[GGA-PBE] Fe4MnCo2Pt (P4/mmm) (remark: another spin order may be lower): total magnetic moment = 16.87 μB/formula unit
[r2SCAN+U+rVV10] WOCl3 (tungsten oxytrichloride) (P-421m) (remark: the magnetic order is undecided): total magnetic moment = 0.00 μB/formula unit
[GGA-PBE] VFe2PtSb8 (P2/m): total magnetic moment = 0.00 μB/formula unit
[PBE0] double perovskite Cs2KInF6: total magnetic moment = 0.00 μB/formula unit
[HSEsol] Fr2NaSbCl6 (P63mc): total magnetic moment = 0.00 μB/formula unit
[HSE06] SrCoCu2O4 (P4/mmm) (remark: doubtful: the cells may be in different spin or electronic states, so their differences needn't come from the stated change; another spin order may be lower): total magnetic moment = 2.17 μB/formula unit
[r2SCANh] HfCdP2 (P3m1): total magnetic moment = 0.00 μB/formula unit
[GGA-PBE] ScNiP (P-62m): total magnetic moment = 0.00 μB/formula unit
[GGA-PBEsol] Sc2FeSi2 (C2/m): total magnetic moment = 0.00 μB/formula unit
[GGA-PBE] DyAl2 (Fd-3m) (remark: not the ground state): total magnetic moment = 4.78 μB/formula unit
[LMBJ] MnF2 (P4/nbm): total magnetic moment = 0.00 μB/formula unit
[r²SCAN] NaBa3SiS3 (Pban): total magnetic moment = 0.00 μB/formula unit
[PBE+U] Na3TlCoO3 (Cc) (remark: another spin order may be lower): total magnetic moment = 3.00 μB/formula unit
[r²SCAN] LaVGe3 (P63/mmc): total magnetic moment = 0.00 μB/formula unit
[GGA-PBE] TiAlCo4 (F-43m): total magnetic moment = 3.02 μB/formula unit
[r2SCAN+rVV10] AgCuPtS2 (P-4m2): total magnetic moment = 0.00 μB/formula unit